Simulation summary

tetragonal Li2TlAsTe4 [I-42m, No. 121]
functional: r²SCAN+rVV10
calculated energy band gap: 0.25 eV

tetragonal BaSrNi4V4O16 [I-4c2, No. 120]
functional: hybrid DFT (HSE06)
calculated energy band gap: 4.33 eV

tetragonal ordered ZnS0.75Se0.25 [P-4m2, No. 115]
functional: B3PW91
calculated energy band gap: 3.36 eV

rhombohedral InGa3As3Bi [R3m, No. 160]
functional: hybrid DFT (HSE06)
calculated energy band gap: 0.00 eV

ZnAlSbTe [Pmn21]
functional: hybrid DFT (HSE06)
calculated energy band gap: 2.13 eV

tetragonal ordered AgI0.75Br0.25 [I-42m, No. 121]
functional: hybrid DFT (HSE06)
calculated energy band gap: 2.44 eV

C9H17NO2 [P-1]
functional: hybrid DFT (HSE06)
calculated energy band gap: 6.66 eV

C16H20S2 [C2221]
functional: hybrid DFT (HSE06)
calculated energy band gap: 2.76 eV

tetragonal TiNbAgAl5 [P4/mmm, No. 123], at the lattice parameters of TiNbCuAl5
functional: HISS
calculated energy band gap: 0.00 eV

tetragonal Na2SrTa2O7 [I4/mmm, No. 139]
functional: hybrid DFT (HSE06)
calculated energy band gap: 3.61 eV

orthorhombic CuHfSnO5 [Cmc2_1, No. 36]
functional: r²SCAN+rVV10
calculated energy band gap: 1.15 eV

Cs3K7Zn4Sn4Te17 [R3m]
functional: hybrid DFT (HSE06)
calculated energy band gap: 1.36 eV

orthorhombic Cs7Au5O2 [Immm, No. 71]
functional: DFT (r2SCAN)
calculated energy band gap: 1.06 eV

trigonal Na2IrF6 [P-31m, No. 162], P = 2.5 GPa
functional: hybrid DFT (HSE06)
calculated energy band gap: 2.05 eV

orthorhombic NaAgO2 [Cmcm, No. 63]
functional: DFT (r2SCAN)
calculated energy band gap: 0.83 eV

tarbuttite (Zn2(PO4)(OH))
functional: GW (G0W0 from r²SCAN)
calculated energy band gap: 6.53 eV